Eu₆Zn₁₅Al₈Si (europium zinc aluminum silicide) (space group Fm3̄m, cubic) | PBE+U | unit cell volume (Z = 4) 2364 Å³ | volume per atom 19.70 Å³
K3TlSnS4 (space group P-43n) | r²SCAN+rVV10 | unit cell volume 2167 Å³ | number of atoms in the cell 72
Rb₂NaRhCl₆ (rubidium sodium rhodium chloride) (space group P3̄m1, trigonal) | HSE06 | unit cell volume 295.1 Å³ | number of atoms in the cell 10
Cs₂CuAuCl₆ (cesium copper gold chloride) (space group I4/mmm, tetragonal) | PBEsol | volume of the conventional unit cell 541.5 Å³ | number of formula units Z 2
MgIn₂Te₄ (magnesium indium telluride) (space group P4̄2m, tetragonal) | PET-MAD-S 1.6 (machine-learned potential) | unit cell volume (Z = 1) 251.6 Å³ | volume per atom 35.94 Å³
SrPbTi₂O₆ (strontium lead titanium oxide) (space group Pmm2, orthorhombic) | PBE | cell volume (10 atoms) 138.5 Å³
NaZn₂AlSe₄ (sodium zinc aluminum selenide) (space group Fmm2, orthorhombic) | PET-OMAD-S (machine-learned potential) | cell volume 777.7 Å³ | number of atoms in the cell 32 | volume per atom 24.30 Å³
intermetallic Pd₆CuPb (space group P4/mmm, tetragonal) | r2SCAN | unit cell volume (8 atoms) 124.1 Å³
W₃MoS₈ (tungsten molybdenum sulfide) (space group P6̄m2, hexagonal) | GFN1-xTB (tight binding) | unit cell volume 205.7 Å³ | number of formula units Z 1
LaYO₃ (lanthanum yttrium oxide) (space group R3̄c, rhombohedral) | MACE-MPA-0 (machine-learned potential) | cell volume V (hexagonal axes, Z = 6) 472.8 Å³ | volume per atom 15.76 Å³
In₆S₁₂Se₂Te (space group I4/m, tetragonal) | r2SCAN | conventional cell volume (42 atoms) 1066 Å³
GeSi₃ (space group Pmma, orthorhombic) | MACE-MPA-0 (machine-learned potential) | unit cell volume 168.4 Å³ | number of atoms in the cell 8